crystal  space group  method  result
TiZr3In3Se8  R-3m, rhombohedral  r2SCAN+rVV10  cell volume (hexagonal axes) 1140 Å³; number of formula units Z 3
RhVGe  F-43m, cubic  DFT-PBEsol  cell volume 187.8 Å³; number of atoms in the cell 12
cobalt disilicide  I4/mcm, tetragonal  optB88-vdW  unit cell volume (12 atoms) 148.2 Å³
HgSn3S4  Cmmm, orthorhombic  PET-OMat-S (machine-learned potential)  cell volume (16 atoms) 385.8 Å³
Tl2SbBr5  P21, monoclinic  DFT-PBE  conventional cell volume 665.3 Å³; number of atoms in the cell 16
Ag8PdGe7Si8P24  Cm, monoclinic  DFT-r2SCAN  volume of the conventional unit cell (96 atoms) 1919 Å³; volume per atom 19.99 Å³
scheelite-type strontium chromate  -  r2SCAN+rVV10  unit cell volume 326.6 Å³; number of atoms in the cell 24; volume per atom 13.61 Å³
CuAuPt4  P4/mmm, tetragonal  EAM (force field)  unit cell volume 88.22 Å³; number of formula units Z 1; volume per atom 14.70 Å³
SnZr2O5  P21/m, monoclinic  r2SCAN+rVV10  cell volume V (Z = 4) 462.7 Å³; volume per atom 14.46 Å³
AlIn4Sb5  Imm2, orthorhombic  PET-OMAD-S (machine-learned potential)  conventional cell volume 667.9 Å³; number of formula units Z 2
C12H12N2Te2  P-1, triclinic  rVV10  cell volume V (Z = 1) 315.5 Å³
InHf  P21/m, monoclinic  MACE-MPA-0 (machine-learned potential)  volume of the unit cell 87.17 Å³; number of formula units Z 2; volume per atom 21.79 Å³
Cu2Mg2Sr3As4  P-3m1, trigonal  DFT-PBEsol  conventional cell volume (11 atoms) 252.2 Å³
CsAuS  Cmcm  DFT-r2SCAN  volume of the conventional unit cell 408.0 Å³; number of atoms in the cell 12
Al3GaIn2P6  P3m1, trigonal  DFT-r2SCAN  unit cell volume (12 atoms) 265.9 Å³
MoHfO5  Pmn21, orthorhombic  DFT-PBE  cell volume 204.0 Å³; number of atoms in the cell 14
Al2Y2SrO7  I4/mmm, tetragonal  DFT-r2SCAN  unit cell volume (24 atoms) 265.9 Å³; volume per atom 11.08 Å³
Cu15Mg8Ge8NbTe32  I-4, tetragonal  r2SCAN+rVV10  unit cell volume 3639 Å³; number of atoms in the cell 128; volume per atom 28.43 Å³
In3La7Ca2N3  Cmmm, orthorhombic  DFT-PBE  conventional cell volume 800.4 Å³; number of atoms in the cell 30; volume per atom 26.68 Å³
Ca2SnO4  Imma  PET-OMat-S (machine-learned potential)  cell volume 423.6 Å³; number of atoms in the cell 28; volume per atom 15.13 Å³
InZn2AgSr  Imm2, orthorhombic  r2SCAN+SOC  cell volume 226.6 Å³; number of atoms in the cell 10
BiLuO2  R-3m, rhombohedral  DFT-r2SCAN  unit cell volume (hexagonal axes, 12 atoms) 211.7 Å³
LaIr2In2  I4/mmm  MACE-MPA-0 (machine-learned potential)  unit cell volume 230.2 Å³; number of formula units Z 2
magnesium orthotellurate  R3, rhombohedral  DFT-PBE  volume of the conventional unit cell (hexagonal axes, Z = 3) 329.7 Å³; volume per atom 10.99 Å³
Sc4As3P  Pm-3m, cubic  TM  unit-cell volume 158.0 Å³; number of formula units Z 1
RhSc16Ca7Se32  C2/m, monoclinic  DFT-r2SCAN  unit cell volume (Z = 2) 2797 Å³; volume per atom 24.97 Å³
LiBiO3  R-3  SevenNet-l3i5 (machine-learned potential)  conventional cell volume (hexagonal axes, Z = 6) 392.0 Å³
Ti4Sr3NaO12  Im-3m, cubic  DFT-r2SCAN  volume of the conventional unit cell (Z = 2) 473.2 Å³
Sc12K2Ge3S12  C2/m, monoclinic  DFT-r2SCAN  conventional cell volume (Z = 2) 1232 Å³; volume per atom 21.25 Å³
GaZnCuSe3  Cm, monoclinic  MACE-MPA-0 (machine-learned potential)  unit cell volume (Z = 4) 555.2 Å³
PbSn5Se6  C2/m  MACE-MPA-0 (machine-learned potential)  cell volume (Z = 2) 673.6 Å³
BaSb2Te4  P63mc, hexagonal  r2SCAN+rVV10  volume of the unit cell 503.7 Å³; number of formula units Z 2